Crystal & Space group & Theory & Result \\
\hline
SrCu2N2 & P2/m & MACE-MPA-0 (machine-learned potential) & unit cell volume (5 atoms) 73.27 Å³; volume per atom 14.65 Å³ \\
TaV7W2Cr2 & I4mm & PBEsol & cell volume V 323.2 Å³; number of formula units Z 2; volume per atom 13.47 Å³ \\